L12 Fe3Ge, ion: Fe, by: vacancy, directions: 1; r2SCAN (on a learned potential's structures, which DFT didn't relax again where its forces were small, with any size correction from that potential's own relaxations); activation energy for iron migration by the vacancy mechanism along the most favourable path: 1.09 eV